With r²SCAN, we obtain for Mg2ZrPt (Cmcm) a bare Drude plasma energy of 3.52 eV, a minimum principal-axis bare plasma energy ħω_p,min of 3.27 eV, a ħω of the lowest plasmon of 13.41 eV, a −ε1/ε2 at 633 nm of 0.21, a solar absorptance of an opaque sample of 42 % and a VLT (10 nm film) of 32 %. Calculations on amorphous Si15.7La14.5Al9O48.6N12.1 with r²SCAN (remark: a learned potential made the glass) yield a formation energy of -2.891 eV per atom. With r²SCAN, we obtain for Au3In2Bi (Cmcm) a per-atom electron population of the occupied Au(5d) states of 9.6, an occupied Au 5d band center relative to the Fermi level of -4.89 eV, a per-atom electron population of the occupied In(5s) states of 1.4, an occupied In 5s band center relative to the Fermi level of -5.31 eV, a per-atom electron population of the occupied In(5p) states of 2.0 and an occupied In 5p band center relative to the Fermi level of -3.44 eV. Calculations on vanadium(V) oxide (V2O5) (C2/m) with r2SCAN+rVV10 yield an E_hull of 15 meV/atom, a cohesive energy of 5.94 eV per atom and a density of 3.50 g/cc. As measured, V2O5 (Pmmn) has a cohesive energy of 5.6292 eV per atom (0 K) and a density of 3.36 g/cm³ (293 K).